DFT results

crystal  symmetry  functional  result
CaZr2Ir2  I4/mmm  r²SCAN  unit-cell volume 224.2 Å³; number of formula units Z 2
Er₂TiIr₂Si₃  #63  r²SCAN  unit-cell volume (Z = 4) 533.1 Å³